Simulation summary

tetragonal Cs2SrH2Cl2 in I4/mmm by r2SCAN+rVV10 -> minimum Sr–H interatomic distance 2.45 Å, minimum Sr–Cl interatomic distance 2.88 Å, minimum Cs–Cl interatomic distance 3.44 Å